Computed values

Nb2Mn4O9 (P-3c1) by r²SCAN+U -> phonon free energy at 50 K 61 meV atom⁻¹, phonon free energy at 100 K 60 meV atom⁻¹, phonon free energy at 200 K 50 meV atom⁻¹, phonon free energy at 298 K 33 meV atom⁻¹, phonon free energy at 600 K -57 meV atom⁻¹, phonon free energy at 1000 K -233 meV atom⁻¹
TiCrN2 (I4_1/amd), (101) face by r2SCAN meta-GGA -> WF 3.44 eV